Task: estimate the r²SCAN+rVV10 result for Bi(HSeO3)(SeO3) in Cc.
Answer: single-crystal elastic constant C44 11.3 GPa, single-crystal elastic constant C55 30.9 GPa, single-crystal elastic constant C66 13.1 GPa, single-crystal elastic constant C15 12.4 GPa, single-crystal elastic constant C25 -1.2 GPa and single-crystal elastic constant C35 10.5 GPa